Crystal & Space group & System & Method & Remark & Result \\
\hline
rock-salt YSb & - & - & r2SCAN+rVV10 & - & mean linear thermal expansivity at 100 K 7.2 ×10⁻⁶ K⁻¹; mean linear thermal expansivity at 200 K 9.2 ×10⁻⁶ K⁻¹; mean linear thermal expansivity at 300 K 9.7 ×10⁻⁶ K⁻¹; mean linear thermal expansivity at 400 K 9.8 ×10⁻⁶ K⁻¹; mean linear thermal expansivity at 500 K 9.9 ×10⁻⁶ K⁻¹; mean linear thermal expansivity at 700 K 9.9 ×10⁻⁶ K⁻¹ \\
Ca4 S5 Y1 & I4/mmm, No. 139 & - & r2SCAN & - & mean Bader atomic volume of calcium 13.1 Å3; mean Bader atomic volume of yttrium 15.8 Å3; mean Bader atomic volume of sulfur 31.4 Å3 \\
Cs2 Se1 & Pnma, No. 62 & - & r2SCAN+rVV10 & - & √⟨u²⟩ per Cartesian component for Cs at 298 K 0.194 Å; √⟨u²⟩ per Cartesian component for Se at 298 K 0.183 Å \\
BaDyFe2O5 & Pmma & - & r2SCAN+U & - & stiffness coefficient c11 245 GPa; stiffness coefficient c12 163 GPa; stiffness coefficient c13 70.1 GPa; stiffness coefficient c22 266 GPa; stiffness coefficient c23 72.6 GPa; stiffness coefficient c33 201 GPa \\
Mo1 Ta6 W2 & C2/m, No. 12 & - & r2SCAN & - & lightness (L*) 78; CIELAB red-green coordinate a* 1; CIE 1976 b* coordinate 2; C* value in CIELAB color space 2 \\
AlGaAs2(100) [zincblende (110)]/monoclinic Ga2O3(100) & - & - & r2SCAN+rVV10 with HSE06 band edges & - & valence band offset of AlGaAs2 with respect to Ga2O3 3.22 eV; conduction band offset of AlGaAs2 with respect to Ga2O3 0.799 eV \\
Ac(111)/WS2(0001) & - & - & r2SCAN+rVV10 & this method failed a lab check: work of separation & separation work 1.10 J/m² \\
In2 O8 Pb1 Pu1 & Cmmm, No. 65 & - & r2SCAN & - & minimum Pu–O interatomic distance 2.05 Å; minimum Pb–O interatomic distance 2.08 Å; minimum In–O interatomic distance 2.14 Å \\
Mg1 Se4 Zn3 & P-43m, No. 215 & - & r2SCAN & - & incompressibility 60 GPa \\
Dy2 O1 S2 & Pnma, No. 62 & nitrogen dopant on an oxygen site, in the growth that favours it most & r2SCAN with HSE06 band edges & - & E_f(q = 0, E_F = E_VBM) 1.77 eV; E_f(q = -1, E_F = E_VBM) 2.61 eV \\
F6 Sn1 W1 & C2/c, No. 15 & - & r2SCAN+U & - & electron effective mass m* 6.20 mₑ \\
S8 Ti3 Zr1 & C2/m, No. 12 & - & PET-MAD-S 1.6+D3(BJ) (machine-learned potential) & - & ΔE relative to the R-3m configuration -0.211 meV atom⁻¹ \\
Na3NpO4(OH)2·2H2O & P21/c, No. 14 & - & r2SCAN & - & incompressibility 36 GPa \\
C9H5N3 & P21/c, No. 14 & oxygen dopant on a nitrogen site, site 4e at 0.27 0.08 0.11 & r2SCAN+rVV10 with HSE06 band edges & further charges may be stable & ZPL (e⁻ capture at q = +1) 1.88 eV; d_FC (electron capture, initial charge state +1) 0.25 eV; avg. phonon energy (e⁻ capture at q = +1) 154 meV; classical barrier for nonradiative electron capture in the +1 charge state 2.60 eV; PL peak position for radiative electron capture by the +1 charge state 1.63 eV; emission linewidth at 300 K for electron capture by the +1 charge state 0.47 eV \\
Co2B(110) on MgO(100) & - & - & r2SCAN+rVV10 with HSE06 band edges & this method failed a lab check: a barrier's change between two metals on one substrate & electron injection barrier 3.19 eV; hole injection barrier 3.50 eV \\
Ca2 O3 Sr1 & P-3m1, No. 164 & strontium self-interstitial, in the growth that favours it most & r2SCAN with HSE06 band edges & - & E_f(q = 0, E_F = E_VBM) 8.53 eV \\
RbGa7 & R-3m & - & r2SCAN & - & interband imaginary permittivity ε″ at 3 eV 23; interband imaginary permittivity ε″ at 5 eV 4.6 \\
Ca1 Cr1 O7 P2 & P-1, No. 2 & - & r2SCAN+U & - & average linear thermal expansion coefficient at 300 K 9.7 ×10⁻⁶ K⁻¹; mean CLTE, 300 K to 1000 K 10.9 ×10⁻⁶ K⁻¹; α_L (full QHA, 300 K) 10.5 ×10⁻⁶ K⁻¹; mean Gruneisen coefficient γ(300 K) 0.85; rate of pressure rise with temperature at constant volume at 300 K 1.9 MPa/K; ZPE-induced relative change in equilibrium volume 0.76 % of volume \\
Ba3P2O2Se6 & P-3m1 & - & PBEsol & - & lowest optical-branch frequency at the BZ center (negative for an imaginary mode) -36.73 cm⁻¹ \\
Fe3CoP2 & Pmc21 & - & r2SCAN & - & net magnetic moment μ 0.8 μB/atom \\
SbI2Br3Cl6 & C2/m & - & r2SCAN+rVV10 & - & energy above the convex hull 20 meV atom⁻¹; cohesive energy 2.00 eV per atom; D_calc 3.54 g cm⁻³; SOC-corrected formation energy -0.495 eV per atom \\
Ca1 Cu1 Ir1 La1 & Amm2, No. 38 & - & r2SCAN & - & occupation n_5d per La atom 2.4; occupied La 5d band center relative to the Fermi level -2.45 eV; occupation n_4f per La atom 0.2; occupied La 4f band center relative to the Fermi level -2.09 eV; occupation n_5d per Ir atom 8.3; occupied Ir 5d band center relative to the Fermi level -2.39 eV \\
Sr2LaIn2Sb4 & C2/m & - & r2SCAN+rVV10 & - & Sb 5p contribution to N(E_F) in states per eV per Sb atom 0.25 \\
Ti2AlN(0001) on MgGeP2(100) & - & - & r2SCAN+rVV10 with HSE06 band edges & this method failed a lab check: a barrier's change between two metals on one substrate & electron injection barrier 1.24 eV; hole injection barrier 0.84 eV \\